Calculations on intermetallic Ta3Zn (space group Pm-3n) with WC (remark: doubtful: it includes the strain energy of another functional's geometry) yield a formation energy from the elements of 0.07 eV per atom.